VO3(100) surface (#12), VO2-terminated, with O beneath, from the bulk band edges / DFT-HSE06 / E_vac − E_CBM 6.27 eV
Zr3TiAs2P2 (#156) / DFT-r2SCAN / reflectance at 450 nm 44 % / reflectance at 550 nm 48 % / reflectance at 633 nm 50 % / reflectance at 650 nm 50 %
Ca2Ru2C3 (#14) / DFT-r2SCAN / maximum ρλ over the transport axes 45.9 ×10⁻¹⁶ Ω m²
AuPO4 (#15), electrons in the conduction band / HSE06 + spin-orbit coupling / peak relaxation-time-normalized power factor at 300 K 9.0 ×10¹⁰ W/(m K² s) / peak relaxation-time-normalized power factor at 600 K 16 ×10¹⁰ W/(m K² s) / peak relaxation-time-normalized power factor at 900 K 18 ×10¹⁰ W/(m K² s)
GeI2 (#186) / DFT-r2SCAN / ordinary refractive index 2.874 / index of refraction for c-polarized light 2.292
Ba2GaAsO (#2), neutral arsenic vacancy, 30 atoms per supercell / DFT-r2SCAN / net spin magnetic moment per cell 1 μB / highest spin magnetic moment among all atomic sites 0.029 μB
LaYO3 (Ibca) / DFT-HSE06 / calculated band-gap energy 5.23 eV
ZnSnAs2 (#115) / r2SCAN + spin-orbit coupling (remark: The undoped crystal's own electrons and holes change the coefficient by 10 μV/K or more up to 10¹⁸ per cm³ at 300 K, up to 10¹⁹ at 600 K and up to 10²⁰ at 900 K, and the second set's often at heavier doping and lower temperature too. Those values, of which some even have their sign reversed, hang on the gap, and on giving electrons and holes the same relaxation time. r2SCAN usually makes a gap too narrow. HSE06 gives these bands a gap of 0.42 eV) / n_i at 300 K 1e+17 cm⁻³ / n_i at 600 K 1.8e+18 cm⁻³ / n_i at 900 K 7.7e+18 cm⁻³